Simulation summary

Crystal; Symmetry; Functional; Result
Ba2CuAgAu6; C2/m, No. 12; r2SCAN meta-GGA; "imaginary part of the interband dielectric function at 3 eV 8.3; imaginary part of the interband dielectric function at 5 eV 5.0"
Ca4Au5In; P4/mmm, No. 123; r2SCAN meta-GGA; "imaginary part of the interband dielectric function at 3 eV 6.0; imaginary part of the interband dielectric function at 5 eV 5.4"
La2PtAg; P21/m, No. 11; r2SCAN meta-GGA; "imaginary part of the interband dielectric function at 3 eV 9.8; imaginary part of the interband dielectric function at 5 eV 6.4"
Mg2Ni2Zn; Immm; r2SCAN meta-GGA; "imaginary part of the interband dielectric function at 0.5 eV 66; imaginary part of the interband dielectric function at 0.75 eV 28; imaginary part of the interband dielectric function at 1 eV 22; imaginary part of the interband dielectric function at 1.25 eV 23; imaginary part of the interband dielectric function at 1.5 eV 21; imaginary part of the interband dielectric function at 2 eV 16"